Simulation summary

Compound; Space group; Case; Theory; Remark; Total magnetic moment per atom [Bohr magnetons per atom]
Rb2VMnF6; Fm-3m; -; LAK; -; 0.20
Na3AlO3; C2/m; -; r²SCAN; -; 0.00
Pd5Te4; I4/m; -; r2SCAN+rVV10; -; 0.00
Ir2Ni5Pt7Ag2; I-42m; -; GGA-PBEsol; doubtful; 0.17
Na2Sc2TcO6; C2/m; -; r²SCAN; -; 0.00
HfFe2Al; P4/mmm; P4/mmm order with 33% unlike pairs; r²SCAN; -; 0.54
GdIrIn; P-62m; -; r²SCAN; the magnetic order is undecided; 0.00
ScZrAu; Cmcm; -; r²SCAN; -; 0.00